Calculated properties

orthorhombic CoPt3O6 [Cmmm]
functional: SevenNet-0 (machine-learned potential)
remark: not the ground state
volume of the unit cell: 232.9 Å³
number of formula units Z: 2
volume per atom: 11.65 Å³

cubic MnNi4Sb [F-43m]
functional: DFT (r2SCAN)
cell volume V (Z = 4): 306.5 Å³

cubic xenon [Im-3m]
functional: CHGNet 0.3.0+D3(BJ) (machine-learned potential)
conventional cell volume: 140.5 Å³
number of atoms in the cell: 2

W2GaC [P63/mmc]
functional: DFT (r2SCAN)
unit cell volume (Z = 2): 106.3 Å³
volume per atom: 13.29 Å³

MgCdZnTe3 [P3m1]
functional: DFT-LDA
volume of the unit cell (Z = 1): 182.7 Å³

rhombohedral U2ZrB4H2 [R-3m]
functional: DFT (PBE)
volume of the conventional unit cell (hexagonal axes): 567.0 Å³
number of formula units Z: 6

cubic TlCu4Au3O12 [Im-3]
functional: DFT (r2SCAN)
conventional cell volume (40 atoms): 415.2 Å³

tetragonal SrAuPtSi2 [I-4m2]
functional: DFT (PBEsol)
unit cell volume: 187.2 Å³
number of atoms in the cell: 10

ScTe3 [P21/m]
functional: r²SCAN+rVV10
unit cell volume: 239.2 Å³
number of atoms in the cell: 8

orthorhombic dibarium silicide [Cmcm]
functional: DFT (PBE)
unit cell volume (Z = 4): 497.4 Å³

Ti4Mn2Rh4Au2Al3Ga [Fmm2]
functional: PET-OMat-S (machine-learned potential)
conventional cell volume: 923.8 Å³
number of atoms in the cell: 64
volume per atom: 14.43 Å³

CsCl-type HfPt
functional: PW91
unit cell volume: 37.06 Å³
number of formula units Z: 1

monoclinic Ca2RuRhO6 [C2/m]
functional: vdW-DF-cx
volume of the unit cell (20 atoms): 221.2 Å³
volume per atom: 11.06 Å³

NbNi [P4/nmm]
functional: DFT (r2SCAN)
unit cell volume (Z = 2): 57.53 Å³

monoclinic Na2LaYTe2S2 [P2/m]
functional: vdW-DF2
cell volume V: 249.9 Å³
number of formula units Z: 1

Ga5PSb4 [Imm2]
functional: MACE-MPA-0 (machine-learned potential)
unit cell volume: 554.4 Å³
number of formula units Z: 2

monoclinic Li4VCO6 [C2]
functional: r²SCAN+rVV10
volume of the conventional unit cell (24 atoms): 229.0 Å³

trigonal Mo3N4 [P-3m1]
functional: DFT (r2SCAN)
unit cell volume: 74.48 Å³
number of atoms in the cell: 7

Ge2SnS3 [P-3m1]
functional: PET-OMAD-S (machine-learned potential)
conventional cell volume (6 atoms): 122.8 Å³

monoclinic Po3Se4 [C2/c]
functional: r²SCAN+rVV10
cell volume (28 atoms): 808.9 Å³

tetragonal Pu2H5 [I41/amd]
functional: DFT (r2SCAN)
unit cell volume: 303.2 Å³
number of formula units Z: 4
volume per atom: 10.83 Å³

orthorhombic KGaSe3 [Cmc21]
functional: PET-OMAD-S (machine-learned potential)
volume of the conventional unit cell: 536.5 Å³
number of formula units Z: 4
volume per atom: 26.83 Å³

orthorhombic Y2Mn4SnSi3 [Amm2]
functional: DFT (PBEsol)
unit cell volume: 325.2 Å³
number of formula units Z: 2

trigonal In3Al3As5Sb [P3m1]
functional: PET-MAD-S 1.6 (machine-learned potential)
unit-cell volume: 318.5 Å³
number of formula units Z: 1